First-principles data

Compound & Symmetry & Method & Result \\
\hline
PtSn$_{2}$Se$_{6}$ & R$\bar{3}$, rhombohedral & r2SCAN+D3(BJ) & lowest optical phonon frequency at Γ (imaginary shown as negative) 60.53 1/cm \\
La$_{2}$Ir$_{4}$InSi$_{3}$ & P$\bar{4}$m2, tetragonal & r2SCAN & lightness in the CIE L*a*b* color space 76; CIE 1976 a* coordinate -4; CIE b* 4; C* 6 \\